Simulation summary

CuAu-type In0.5Ga0.5As was studied in r²SCAN+rVV10, where its volume equals 25.2 Å³ per atom.

Ag2 K1 P1 Se4 [I222, no. 23] was studied in SevenNet-l3i5 (machine-learned potential), where its volume equals 27.2 Å³ per atom.